Calculated properties

Formula & Space group & Theory & Closest C–C contact distance [Å] & Distance between the nearest dysprosium and carbon atoms [Å] & Distance between the nearest dysprosium and iodine atoms [Å] \\
\hline
Dy12C6I17 & C2/c & r²SCAN+rVV10 & 1.40 & 2.18 & 2.92 \\